Computed values

Within r2SCAN+rVV10, Ba2ZnHfTe5 [Cmc21] is found to have a C44 of 14.0 GPa, a C55 of 30.4 GPa and a C66 of 23.7 GPa. Within G0W0+BSE, Ca1 O6 Sr1 Zr2 [P4/mmm] is found to have a lowest direct exciton binding energy of 0.621 eV, a 589 nm reflectivity of 12.32 % and an index of refraction n for 589 nm light of 2.082.